DFT results

r2SCAN+rVV10 run on Ba3In2P4 (No. 15) finished: root-mean-square displacement of Ba along one axis at 0 K = 0.043 Å, root-mean-square displacement of In along one axis at 0 K = 0.040 Å, root-mean-square displacement of P along one axis at 0 K = 0.054 Å
r²SCAN run on LiMgAuS2 (Pccm) finished: average volume per atom = 20.1 Å3/atom
HSE run on Mg2NiCu2Si (No. 12) finished: formation energy from the elements = -0.30 eV per atom
MN12-SX run on purple plague (AuAl2), (001) in-plane biaxial strain of +2.4%, no out-of-plane cell relaxation finished: theoretical band gap = 0.00 eV [experiment: unstrained AuAl2 (Fm-3m): band gap 0 eV (a metal, no gap)]
r²SCAN run on Er2CuGe6 (Amm2) finished: absorption cross section per particle volume (C_abs/V) for a small sphere immersed in water, 400 to 700 nm = 12 μm²/μm³, absorption cross section per particle volume (C_abs/V) for a small sphere immersed in water, 700 to 1350 nm = 3.4 μm²/μm³
r²SCAN run on K2SrPbF8 (No. 10) finished: K 3p PDOS per atom integrated over occupied states = 6.0, mean energy of the filled potassium 3p states measured from the valence band edge = -9.57 eV, Pb 6s PDOS per atom integrated over occupied states = 0.8, mean energy of the filled lead 6s states measured from the valence band edge = -6.83 eV, Pb 6p PDOS per atom integrated over occupied states = 0.7, mean energy of the filled lead 6p states measured from the valence band edge = -3.75 eV
r²SCAN run on Hf4AlBi2 (I4/mcm) finished: Hf-5d N(EF) per eV per Hf atom = 0.92, Al-3p N(EF) per eV per Al atom = 0.082, Bi-6s N(EF) per eV per Bi atom = 0.016, Bi-6p N(EF) per eV per Bi atom = 0.20
HSE run on Ni2CuGa (P4/mmm), +4.5% shear strain between [110] and [001] finished: lowest zone-centre optic mode frequency (negative when imaginary) = 146.4 cm⁻¹